Calculated properties

r2SCANh predicts that hexagonal LiMgSb in P6_3mc, No. 186 has a calculated min. direct gap of 2.44 eV, a D_calc of 3.49 g cm⁻³ and an energy above the convex hull of competing phases of 78 meV atom⁻¹. PET-OMAD-S (machine-learned potential) predicts that hexagonal HfGeN2 in P-6m2, No. 187 has a formation energy per atom of -0.55 eV atom⁻¹. r²SCAN gives trigonal TlAlW2O8 in P-3m1, No. 164 a formation energy per atom of -2.36 eV atom⁻¹. PBEsol predicts that SnPbZrTiO6 in Pmm2 has a calculated electronic band gap of 1.44 eV. r²SCAN gives monoclinic Na2UTiO6 in P2_1/c, No. 14 a D_calc of 5.83 g cm⁻³, an energy above the convex hull of competing phases of 25 meV atom⁻¹ and an energy of cohesion of 5.89 eV atom⁻¹. r²SCAN gives BaPb2F6 in I4/mmm a V/N of 18.1 Å^3/atom. PBE predicts that orthorhombic HfWO5 in Cmcm, No. 63 has a total magnetic moment per atom of 0.00 μB/atom. optB86b-vdW gives AuGeAs in Cc a formation energy per atom of -0.09 eV atom⁻¹.